Q: What does HISS give for Mn2GeI6 (C2/m)?
A: The calculated VBM–CBM gap is 3.24 eV.

Task: estimate the HSE06 hybrid DFT result for avogadrite (KBF₄) (Pnma, orthorhombic).
Answer: calculated VBM–CBM gap 10.27 eV

Task: estimate the r2SCAN+rVV10 result for K3Tc4O12 (Im-3m).
Answer: calculated VBM–CBM gap 0.00 eV

Task: estimate the PBEsol+SOC result for NaTmSe₂ (sodium thulium selenide) (R3̄m, rhombohedral).
Answer: calculated VBM–CBM gap 0.00 eV

Task: estimate the G₀W₀@PBE result for antifluorite K₂Se (Fm3̄m, cubic) (after r2SCAN+rVV10 structural relaxation).
Answer: calculated VBM–CBM gap 3.89 eV

Measurements on PtS2 (P-3m1) find a band gap of 0.95 eV (layer-type structure).
Task: estimate the evGW0 result for 1T-PtS₂ (after r2SCAN+rVV10 structural relaxation).
Answer: calculated VBM–CBM gap 1.24 eV

Q: What does HSE06 hybrid DFT give for LaMg₃As₃ (lanthanum magnesium arsenide) (P6₃/mmc, hexagonal)?
A: The calculated VBM–CBM gap is 1.30 eV.

Task: estimate the HSE06 hybrid DFT result for Au4SnP10 (R3m).
Answer: calculated VBM–CBM gap 0.00 eV

Q: What does r2SCAN meta-GGA give for TaRhIr2 (P4/mmm) (on the lattice of TaRhNi2)?
A: The calculated VBM–CBM gap is 0.00 eV.

Q: What does r2SCAN meta-GGA give for Ti₂NbCo₄Ge₄ (titanium niobium cobalt germanide) (Immm, orthorhombic)?
A: The calculated VBM–CBM gap is 0.00 eV.

Q: What does HSE06 hybrid DFT give for Sr₂CrTiO₆ (strontium chromium titanium oxide) (C2/m, monoclinic)?
A: The calculated VBM–CBM gap is 1.50 eV.

Q: What does r2SCAN meta-GGA give for intermetallic Hf₅Rh₆In (Immm, orthorhombic)?
A: The calculated VBM–CBM gap is 0.00 eV.

Task: estimate the r2SCAN meta-GGA result for intermetallic Ca₂PdSn₂ (C2/m, monoclinic).
Answer: calculated VBM–CBM gap 0.00 eV

Task: estimate the HSE06+D3 result for AsSeBr (P2₁/m, monoclinic).
Answer: calculated VBM–CBM gap 1.59 eV

Q: What does HSE06 hybrid DFT give for CoGeO3 (R-3)?
A: The calculated VBM–CBM gap is 3.93 eV.

Task: estimate the HISS result for LiY₂AuO₂Te₂ (P4̄m2, tetragonal) (uniaxial strain ∥ [100]: +2.4%).
Answer: calculated VBM–CBM gap 1.65 eV